Simulation summary

[DFT-PBEsol] triclinic In2AgAuAs4 (space group P-1, #2): unit-cell volume (Z = 1) = 173.1 Å³
[r2SCAN0] α-copper(I) azide: unit-cell volume (32 atoms) = 435.5 Å³
[DFT (r2SCAN)] orthorhombic LaRhZn (space group Pnma, #62): unit-cell volume = 494.4 Å³, number of atoms in the cell = 24
[DFT (r2SCAN)] rhombohedral CeNF (space group R-3m, #166): unit-cell volume (hexagonal axes, 18 atoms) = 259.6 Å³, volume per atom = 14.42 Å³
[DFT-PBEsol] tetragonal ordered PbTi0.5Hf0.5O3 (space group P4/mmm, #123): unit-cell volume = 130.0 Å³, number of atoms in the cell = 10, volume per atom = 13.00 Å³
[mBEEF] tetragonal Ti2As (space group P4/nmm, #129): unit-cell volume (6 atoms) = 94.19 Å³
[DFT (LDA)] perovskite NaWO3: unit-cell volume = 56.40 Å³, number of formula units Z = 1
[DFT-PBEsol] monoclinic NaSnH (space group P2_1/m, #11): unit-cell volume (6 atoms) = 125.3 Å³